Calculated properties

Mo2Fe3Si (space group #194) was studied in r2SCAN meta-GGA, where its mean atomic volume equals 12.7 Å³/atom. Within HSE06 hybrid DFT, Mg_Pr in NaPrO2 (space group #141) (remark: 4f levels left out) is found to have a transition level ε(2+/+) measured from the VBM of 0.37 eV, a transition level ε(2+/+) measured down from the CBM of 4.37 eV, a transition level ε(+/-) measured from the VBM of 1.04 eV and a transition level ε(+/-) measured down from the CBM of 3.70 eV. Within r2SCAN meta-GGA, V_Pd[0] in Sr3PdGa10O20 (space group #12) (under palladium-rich conditions) is found to have a net moment change of 0.0 μB. A15 Nb3Au was studied in r2SCAN meta-GGA, where its distance between nearest niobium atoms equals 2.61 Å and its NN Nb–Au separation equals 2.92 Å. BaZnTe2O7 (space group #40) was studied in GW (G0W0@r2SCAN), where its computed minimum direct energy gap equals 4.16 eV, its quasiparticle weight at the valence band maximum equals 0.77, its renormalisation factor Z at the conduction-band minimum equals 0.81, its computed fundamental gap including spin–orbit effects equals 4.14 eV and its computed min. direct gap (incl. SOC) equals 4.16 eV. Within r2SCAN+rVV10 shifted to the HSE06 gap, CsRbAuSb (space group #11) is found to have a refractive index n at 21° from [100] (λ = 589 nm) of 2.67, a n (λ = 589 nm, E at 41° to c) of 3.61 and a refractive index along the b axis at 589 nm of 3.90. Within GGA-PBE, trirutile cobalt(II) tantalate (remark: of the electrons alone, at long wavelengths) is found to have a real part of the refractive index of 2.60 and an optical anisotropy Δn of 0.0895. Within r2SCAN meta-GGA, Ir2Pt (space group #164) is found to have an elastic modulus c11 of 578 GPa, an elastic modulus c12 of 235 GPa, an elastic modulus c13 of 205 GPa, an elastic modulus c33 of 583 GPa, an elastic modulus c44 of 149 GPa and an elastic modulus c14 of -30.0 GPa.